Computed values

At the r2SCAN with spin–orbit coupling level, electron transport in Ga<sub>2</sub>ZnSe<sub>2</sub>S<sub>2</sub> (C2, No. 5) shows a thermopower at 600 K for a doping level of 1e+18 cm⁻³ of -387 μV K⁻¹, a thermopower at 600 K for a doping level of 1e+19 cm⁻³ of -200 μV K⁻¹ and a thermopower at 600 K for a doping level of 1e+20 cm⁻³ of -78 μV K⁻¹.
At the r2SCAN with spin–orbit coupling level, hole transport in AuKO<sub>2</sub> (Pmmm, No. 47) shows a thermopower at 600 K for a doping level of 1e+18 cm⁻³ of 743 μV K⁻¹, a thermopower at 600 K for a doping level of 1e+19 cm⁻³ of 545 μV K⁻¹, a thermopower at 600 K for a doping level of 1e+20 cm⁻³ of 352 μV K⁻¹ and a thermopower at 600 K for a doping level of 1e+21 cm⁻³ of 191 μV K⁻¹.
At the r2SCAN with spin–orbit coupling level, electron transport in Mg<sub>2</sub>Y<sub>3</sub>Sb<sub>3</sub>O<sub>14</sub> (R-3m, No. 166) shows a thermopower at 600 K for a doping level of 1e+18 cm⁻³ of -471 μV K⁻¹, a thermopower at 600 K for a doping level of 1e+19 cm⁻³ of -277 μV K⁻¹ and a thermopower at 600 K for a doping level of 1e+20 cm⁻³ of -109 μV K⁻¹.
At the r2SCAN with spin–orbit coupling level, electrons in GeSiSe3 (C2/m) (remark: The undoped crystal's own electrons and holes change the coefficient by 10 μV/K or more up to 10¹⁸ per cm³ at 900 K, and the second set's often at heavier doping and lower temperature too. Those values hang on the gap, and on giving electrons and holes the same relaxation time. r2SCAN usually makes a gap too narrow. HSE06 gives these bands a gap of 1.55 eV) shows a thermopower at 600 K for a doping level of 1e+18 cm⁻³ of -518 μV K⁻¹, a thermopower at 600 K for a doping level of 1e+19 cm⁻³ of -322 μV K⁻¹, a thermopower at 600 K for a doping level of 1e+20 cm⁻³ of -144 μV K⁻¹ and a thermopower at 600 K for a doping level of 1e+21 cm⁻³ of -71 μV K⁻¹.
According to r2SCAN with spin–orbit coupling, hole transport in LaAsP<sub>4</sub> (P2<sub>1</sub>/m, No. 11) (remark: The undoped crystal's own electrons and holes change the coefficient by 10 μV/K or more up to 10¹⁸ per cm³ at 300 K, up to 10¹⁹ at 600 K and up to 10²⁰ at 900 K, and the second set's often at heavier doping and lower temperature too. Those values, of which some even have their sign reversed, hang on the gap, and on giving electrons and holes the same relaxation time. r2SCAN usually makes a gap too narrow. HSE06 gives these bands a gap of 0.63 eV) has a thermopower at 600 K for a doping level of 1e+18 cm⁻³ of -72 μV K⁻¹, a thermopower at 600 K for a doping level of 1e+19 cm⁻³ of 183 μV K⁻¹, a thermopower at 600 K for a doping level of 1e+20 cm⁻³ of 284 μV K⁻¹ and a thermopower at 600 K for a doping level of 1e+21 cm⁻³ of 108 μV K⁻¹.
At the r2SCAN+U with spin–orbit coupling level, electron transport in WAlO<sub>4</sub> (C2/m, No. 12) shows a thermopower at 600 K for a doping level of 1e+18 cm⁻³ of -793 μV K⁻¹, a thermopower at 600 K for a doping level of 1e+19 cm⁻³ of -595 μV K⁻¹, a thermopower at 600 K for a doping level of 1e+20 cm⁻³ of -396 μV K⁻¹ and a thermopower at 600 K for a doping level of 1e+21 cm⁻³ of -198 μV K⁻¹.
At the HSE06 with spin–orbit coupling level, electron transport in H<sub>6</sub>O<sub>2</sub>ZrF<sub>6</sub> (C2/c, No. 15) (remark: The electrons are so heavy that they may hop rather than move in bands, which the calculation assumes) shows a thermopower at 600 K for a doping level of 1e+18 cm⁻³ of -852 μV K⁻¹, a thermopower at 600 K for a doping level of 1e+19 cm⁻³ of -654 μV K⁻¹, a thermopower at 600 K for a doping level of 1e+20 cm⁻³ of -455 μV K⁻¹ and a thermopower at 600 K for a doping level of 1e+21 cm⁻³ of -253 μV K⁻¹.
According to HSE06 with spin–orbit coupling, holes in CaCuScTe3 (P21/m) has a thermopower at 600 K for a doping level of 1e+18 cm⁻³ of 533 μV K⁻¹, a thermopower at 600 K for a doping level of 1e+19 cm⁻³ of 343 μV K⁻¹, a thermopower at 600 K for a doping level of 1e+20 cm⁻³ of 173 μV K⁻¹ and a thermopower at 600 K for a doping level of 1e+21 cm⁻³ of 44 μV K⁻¹.
According to r2SCAN with spin–orbit coupling, electron transport in Ag<sub>2</sub>Si<sub>2</sub>O<sub>5</sub> (Pbcn, No. 60) has a thermopower at 600 K for a doping level of 1e+18 cm⁻³ of -524 μV K⁻¹, a thermopower at 600 K for a doping level of 1e+19 cm⁻³ of -327 μV K⁻¹, a thermopower at 600 K for a doping level of 1e+20 cm⁻³ of -147 μV K⁻¹ and a thermopower at 600 K for a doping level of 1e+21 cm⁻³ of -42 μV K⁻¹.
At the HSE06 with spin–orbit coupling level, electron transport in AlGaMgTe<sub>4</sub> (I-4, No. 82) shows a thermopower at 600 K for a doping level of 1e+18 cm⁻³ of -458 μV K⁻¹, a thermopower at 600 K for a doping level of 1e+19 cm⁻³ of -266 μV K⁻¹, a thermopower at 600 K for a doping level of 1e+20 cm⁻³ of -114 μV K⁻¹ and a thermopower at 600 K for a doping level of 1e+21 cm⁻³ of -64 μV K⁻¹.
According to HSE06 with spin–orbit coupling, holes in Ag3NbS4 (P-43m) has a thermopower at 600 K for a doping level of 1e+18 cm⁻³ of 685 μV K⁻¹, a thermopower at 600 K for a doping level of 1e+19 cm⁻³ of 488 μV K⁻¹, a thermopower at 600 K for a doping level of 1e+20 cm⁻³ of 295 μV K⁻¹ and a thermopower at 600 K for a doping level of 1e+21 cm⁻³ of 123 μV K⁻¹.
At the r2SCAN with spin–orbit coupling level, electron transport in Bi<sub>2</sub>S<sub>3</sub>O<sub>12</sub> (R-3, No. 148) shows a thermopower at 600 K for a doping level of 1e+18 cm⁻³ of -702 μV K⁻¹, a thermopower at 600 K for a doping level of 1e+19 cm⁻³ of -503 μV K⁻¹, a thermopower at 600 K for a doping level of 1e+20 cm⁻³ of -304 μV K⁻¹ and a thermopower at 600 K for a doping level of 1e+21 cm⁻³ of -99 μV K⁻¹.